DFT results

monoclinic Ag4Al5 (C2/m, no. 12) was studied in r2SCAN, where its energy above hull equals 53 meV/atom, its cohesive energy equals 3.26 eV/atom, its states at Fermi level equals 0.32 per eV per atom, its unenhanced Sommerfeld coefficient equals 6.84 mJ/(mol K²) and its density equals 6.35 g/cm³.

Within r2SCAN, monoclinic Sr6TiIr2O12 (C2/m, no. 12) is found to have an energy above hull of 0.0 meV/atom, a cohesive energy of 5.62 eV/atom, a states at Fermi level of 0.12 per eV per atom, an unenhanced Sommerfeld coefficient of 5.9 mJ/(mol K²), a density of 6.62 g/cm³ and a formation energy with spin-orbit coupling of -2.599 eV/atom.

orthorhombic C7H6CuN4 (Cmcm, no. 63) was studied in r2SCAN+rVV10, where its isochoric heat capacity (50 K) equals 29 J/(mol K), its isochoric heat capacity (100 K) equals 67 J/(mol K), its isochoric heat capacity (200 K) equals 121 J/(mol K), its isochoric heat capacity (298 K) equals 169 J/(mol K), its isochoric heat capacity (600 K) equals 286 J/(mol K) and its isochoric heat capacity (1000 K) equals 358 J/(mol K).

tetragonal Ni5PbAs (P4/mmm, no. 123) (cell parameters taken from Ni5GeAs) was studied in PBEsol+DMFT, where its electronic heat capacity coefficient γ equals 13.160 mJ/(mol K²).

Within r2SCAN, Cu2BSe3 (Cmc21) is found to have an energy above hull of 28 meV/atom, a cohesive energy of 3.79 eV/atom, a states at Fermi level of 0.61 per eV per atom, an unenhanced Sommerfeld coefficient of 8.64 mJ/(mol K²) and a density of 5.74 g/cm³.

Within r2SCAN, quasi-harmonic to first order, at constant pressure, with the electrons' part, if any, Hf3GeN (Cmcm) is found to have a heat capacity at constant pressure at 300 K by r2SCAN of 114.0 J/(mol K).

Within r2SCAN, trigonal Ba3Hf2ZrO9 (P-3m1, no. 164) is found to have a vibrational entropy (50 K) of 34 J/(mol K), a vibrational entropy (100 K) of 117 J/(mol K), a vibrational entropy (200 K) of 268 J/(mol K), a vibrational entropy (298 K) of 386 J/(mol K), a vibrational entropy (600 K) of 621 J/(mol K) and a vibrational entropy (1000 K) of 806 J/(mol K).

hexagonal ScHf (P-6m2, no. 187) was studied in r2SCAN, where its energy above hull equals 39 meV/atom, its cohesive energy equals 5.16 eV/atom, its states at Fermi level equals 1.12 per eV per atom, its unenhanced Sommerfeld coefficient equals 5.28 mJ/(mol K²), its density equals 8.00 g/cm³ and its formation energy with spin-orbit coupling equals 0.029 eV/atom.

rhombohedral YCuO3 (R-3c, no. 167) was studied in PBEsol+DMFT, where its electronic heat capacity coefficient γ equals 4.095 mJ/(mol K²).

Within r2SCAN, tetragonal Ni9AlSb2 (P4/mmm, no. 123) is found to have an energy above hull of 17 meV/atom, a cohesive energy of 4.42 eV/atom, a states at Fermi level of 0.37 per eV per atom, an unenhanced Sommerfeld coefficient of 10.6 mJ/(mol K²), a density of 9.20 g/cm³ and a formation energy with spin-orbit coupling of -0.207 eV/atom.

Within r2SCAN, MgO (Ibam) is found to have a vibrational entropy (50 K) of 0.6 J/(mol K), a vibrational entropy (100 K) of 3.6 J/(mol K), a vibrational entropy (200 K) of 15.2 J/(mol K), a vibrational entropy (298 K) of 27.8 J/(mol K), a vibrational entropy (600 K) of 57.0 J/(mol K) and a vibrational entropy (1000 K) of 81.0 J/(mol K). In the lab, MgO (Fm-3m) shows a standard entropy of 6.4 cal/(mol K) (298 K, low-temperature heat capacity).

Within r2SCAN+rVV10, melt-quenched amorphous Si0.61Al0.15Mg0.13B0.11OxNy (N/(N+O) = 0.45) (remark: a learned potential made the glass) is found to have a vibrational entropy at 300 K of 1.47 k_B per atom and a zero-point energy of 105 meV/atom.